Computed values

P63/mmc NbSe2(0001) on P-3m1 CaMg2As2(0001)
functional: r²SCAN+rVV10
remark: this method failed a lab check: work of separation
work of separation per unit area: 0.76 J/m2

Cs3Sb2Br9 (P-3m1)
functional: r²SCAN
formation enthalpy: -1.35 eV atom⁻¹

ordered Mg0.25Hg0.75Se (R3m)
functional: LDA
volume: 27.6 Å³ per atom

Ag2SiSe3 (Cmc21)
functional: SevenNet-0 (machine-learned potential)
remark: without LO-TO splitting
highest Γ-point phonon frequency: 445 cm-1